Simulation summary

At the DFT-PBEsol level, Fe1 Ga1 Mn1 W1 (P4_222) shows a volume of the conventional unit cell (16 atoms) of 197.0 Å³.

According to r2SCAN+rVV10+SOC, C16H11ClO (P1) has a cell volume V (Z = 1) of 284.7 Å³ and a volume per atom of 9.817 Å³.

At the DFT-r2SCAN level, Au2 O5 Pt1 (P2_1/m) shows a cell volume V of 229.8 Å³ and a number of atoms in the cell of 16.

According to DFT-HSE06, Ge1 Li2 Mg1 (Fm-3m) has a unit cell volume of 249.3 Å³ and a number of atoms in the cell of 16.